DFT results

Task: estimate the DFT (r2SCAN) result for orthorhombic yttrium trifluoride (at 300 K).
Answer: median heat-carrier MFP 11 nm, median group velocity of heat-carrying phonons 3.3 km s⁻¹ and median relaxation time τ of the heat carriers 3.4 ps

Task: estimate the DFT (r2SCAN) result for triclinic CaSi<sub>2</sub>O<sub>5</sub> (at 600 K).
Answer: median heat-carrier MFP 14 nm, median group velocity of heat-carrying phonons 4.5 km s⁻¹ and median relaxation time τ of the heat carriers 2.8 ps

Task: estimate the DFT (r2SCAN) result for BiInGa<sub>2</sub>S<sub>6</sub> (space group C2/c, No. 15) (at 300 K).
Answer: median heat-carrier MFP 50 nm, median group velocity of heat-carrying phonons 2.1 km s⁻¹ and median relaxation time τ of the heat carriers 20 ps

Task: estimate the DFT (r2SCAN) result for alpha-OsP4 (space group P21/c) (at 600 K).
Answer: median heat-carrier MFP 71 nm, median group velocity of heat-carrying phonons 3.9 km s⁻¹ and median relaxation time τ of the heat carriers 17 ps

Q: What does DFT (r2SCAN) give for zinc silicate-III (at 300 K)?
A: The median heat-carrier MFP is 120 nm, the median group velocity of heat-carrying phonons is 2.8 km s⁻¹ and the median relaxation time τ of the heat carriers is 39 ps.

Task: estimate the DFT (r2SCAN) result for CaPdVO<sub>5</sub> (space group P-1, No. 2) (at 600 K).
Answer: median heat-carrier MFP 3.6 nm, median group velocity of heat-carrying phonons 2.9 km s⁻¹ and median relaxation time τ of the heat carriers 1.3 ps

Q: What does DFT (r2SCAN) give for NaBa<sub>3</sub>TaO<sub>6</sub> (space group R-3c, No. 167) (at 300 K)?
A: The median heat-carrier MFP is 36 nm, the median group velocity of heat-carrying phonons is 2.4 km s⁻¹ and the median relaxation time τ of the heat carriers is 13 ps.

Q: What does DFT (r2SCAN) give for MgBeSi2P4 (space group I-4) (at 600 K)?
A: The median heat-carrier MFP is 81 nm, the median group velocity of heat-carrying phonons is 4.0 km s⁻¹ and the median relaxation time τ of the heat carriers is 18 ps.

Q: What does DFT (r2SCAN) give for α-hafnium oxide phosphate (space group C2/m, No. 12) (at 300 K)?
A: The median heat-carrier MFP is 42 nm, the median group velocity of heat-carrying phonons is 2.8 km s⁻¹ and the median relaxation time τ of the heat carriers is 11 ps.

Q: What does r2SCAN+U give for BaSr2CoO5 (space group I4/mcm) (at 300 K)?
A: The median heat-carrier MFP is 11 nm, the median group velocity of heat-carrying phonons is 2.6 km s⁻¹ and the median relaxation time τ of the heat carriers is 3.7 ps.

Task: estimate the r2SCAN+U result for Ca<sub>2</sub>MnFeO<sub>5</sub> (space group Pnma, No. 62) (at 600 K).
Answer: median heat-carrier MFP 11 nm, median group velocity of heat-carrying phonons 3.4 km s⁻¹ and median relaxation time τ of the heat carriers 2.6 ps

Q: What does r2SCAN+rVV10 give for CsHoSiS<sub>4</sub> (space group P2<sub>1</sub>2<sub>1</sub>2<sub>1</sub>, No. 19) (at 300 K)?
A: The median heat-carrier MFP is 13 nm, the median group velocity of heat-carrying phonons is 1.6 km s⁻¹ and the median relaxation time τ of the heat carriers is 8.6 ps.

Task: estimate the r2SCAN+U result for GdV(PO<sub>4</sub>)<sub>2</sub> (space group C2, No. 5) (at 300 K).
Answer: median heat-carrier MFP 19 nm, median group velocity of heat-carrying phonons 2.9 km s⁻¹ and median relaxation time τ of the heat carriers 5.6 ps

Task: estimate the DFT (r2SCAN) result for D022 VPt3 (space group I4/mmm) (at 300 K).
Answer: median heat-carrier MFP 13 nm, median group velocity of heat-carrying phonons 1.8 km s⁻¹ and median relaxation time τ of the heat carriers 7.0 ps

Task: estimate the r2SCAN+U result for MnZrO<sub>3</sub> (space group R3c, No. 161) (at 300 K).
Answer: median heat-carrier MFP 46 nm, median group velocity of heat-carrying phonons 3.4 km s⁻¹ and median relaxation time τ of the heat carriers 11 ps

Task: estimate the DFT (r2SCAN) result for LaScS<sub>3</sub> (space group Pnma, No. 62) (at 300 K).
Answer: median heat-carrier MFP 30 nm, median group velocity of heat-carrying phonons 2.5 km s⁻¹ and median relaxation time τ of the heat carriers 13 ps

Task: estimate the DFT (r2SCAN) result for Sr<sub>2</sub>Pd<sub>3</sub>O<sub>8</sub> (space group R-3m, No. 166) (at 300 K).
Answer: median heat-carrier MFP 72 nm, median group velocity of heat-carrying phonons 2.9 km s⁻¹ and median relaxation time τ of the heat carriers 23 ps

Q: What does DFT (r2SCAN) give for ZrGe<sub>2</sub>O<sub>6</sub> (space group P-31m, No. 162) (at 600 K)?
A: The median heat-carrier MFP is 19 nm, the median group velocity of heat-carrying phonons is 4.1 km s⁻¹ and the median relaxation time τ of the heat carriers is 4.3 ps.

Task: estimate the DFT (r2SCAN) result for Ba2MgB6O12 (space group R-3) (at 600 K).
Answer: median heat-carrier MFP 14 nm, median group velocity of heat-carrying phonons 3.1 km s⁻¹ and median relaxation time τ of the heat carriers 3.2 ps

Q: What does r2SCAN+rVV10 give for CuZn<sub>2</sub>GaTe<sub>4</sub> (space group I-42m, No. 121) (at 600 K)?
A: The median heat-carrier MFP is 85 nm, the median group velocity of heat-carrying phonons is 2.1 km s⁻¹ and the median relaxation time τ of the heat carriers is 40 ps.

Q: What does DFT (r2SCAN) give for BaZr<sub>3</sub>O<sub>4</sub>F<sub>6</sub> (space group Fm-3m, No. 225) (at 300 K)?
A: The median heat-carrier MFP is 27 nm, the median group velocity of heat-carrying phonons is 3.0 km s⁻¹ and the median relaxation time τ of the heat carriers is 9.3 ps.

Q: What does r2SCAN+U+rVV10 give for MoSeCl3 (space group C2/c) (at 300 K)?
A: The median heat-carrier MFP is 20 nm, the median group velocity of heat-carrying phonons is 1.8 km s⁻¹ and the median relaxation time τ of the heat carriers is 11 ps.

Q: What does r2SCAN+U give for Mg<sub>2</sub>VO<sub>3</sub> (space group P-3m1, No. 164) (at 600 K)?
A: The median heat-carrier MFP is 10 nm, the median group velocity of heat-carrying phonons is 4.2 km s⁻¹ and the median relaxation time τ of the heat carriers is 2.6 ps.

Q: What does DFT (r2SCAN) give for Mg<sub>2</sub>(BO<sub>3</sub>)F (space group Pnma, No. 62) (at 300 K)?
A: The median heat-carrier MFP is 19 nm, the median group velocity of heat-carrying phonons is 3.9 km s⁻¹ and the median relaxation time τ of the heat carriers is 4.3 ps.